Simulation summary

Task: estimate the r2SCAN+rVV10 result for the 189Os Mössbauer resonance in monoclinic OsO₃F₂ (No. 14).
Answer: Os IS (vs. 189Ir source) -2.95 mm/s

Q: What does r2SCAN+rVV10 give for the 189Os Mössbauer spectrum of Cs2OsCl6 (I4/mmm)?
A: The Os IS (vs. 189Ir source) is 0.97 mm/s.

Q: What does r2SCAN give for the 189Os Mössbauer resonance in monoclinic OsGd₂LiO₆ (No. 14)?
A: The Os IS (vs. 189Ir source) is -0.22 mm/s.

Task: estimate the r2SCAN result for the 189Os Mössbauer spectrum of Y10OsAl3 (P63/mmc).
Answer: Os IS (vs. 189Ir source) -2.44 mm/s